DFT results

formula & symmetry & theory & result & measured \\
\hline
rhombohedral Cr$_2$Se$_3$ & R$\bar{3}$ & r2SCAN meta-GGA & constant-volume heat capacity at 50 K 30.0 J/(mol K); constant-volume heat capacity at 100 K 75.0 J/(mol K); constant-volume heat capacity at 200 K 108.0 J/(mol K); constant-volume heat capacity at 298 K 116.5 J/(mol K); constant-volume heat capacity at 600 K 122.5 J/(mol K); constant-volume heat capacity at 1000 K 124.0 J/(mol K) & Cr2Se3 (α): heat capacity 120.8 J/(mol K) (298.15 K) \\
tetragonal ordered MgSe$_{0.5}$S$_{0.5}$ & I$\bar{4}$2d & r2SCAN meta-GGA & vibrational entropy at 50 K 5.6 J/(mol K); vibrational entropy at 100 K 17.6 J/(mol K); vibrational entropy at 200 K 40.2 J/(mol K); vibrational entropy at 298 K 57.0 J/(mol K); vibrational entropy at 600 K 90.0 J/(mol K); vibrational entropy at 1000 K 115.0 J/(mol K) & - \\